With r2SCAN+SOC, we obtain for VO(PO4) [P4/n] an intrinsic thermopower at 900 K with a scattering rate proportional to the density of states of 868 uV/K.

Calculations on ordered Ba0.05Sr0.75Ca0.2 [#123] with DFT (r2SCAN) yield a minimum Sr–Ca interatomic distance of 4.21 Å, a Sr–Sr nearest-neighbor distance of 4.21 Å and a minimum Ba–Sr interatomic distance of 4.25 Å.

With DFT (r2SCAN), we obtain for Ba2Co2Ge2C [#2] a net magnetization of 0.00 μ_B/atom.

With DD-RSH-CAM, we obtain for Li on Mg's site in wadsleyite (Mg2SiO4) [Imma] (site 4a at 0 0 0) (remark: further charges may be stable) a (+/0) level relative to the valence band maximum of 1.60 eV, a (+/0) level's depth below the conduction band minimum of 7.24 eV, a (0/-) level relative to the valence band maximum of 2.08 eV and a (0/-) level's depth below the conduction band minimum of 6.76 eV.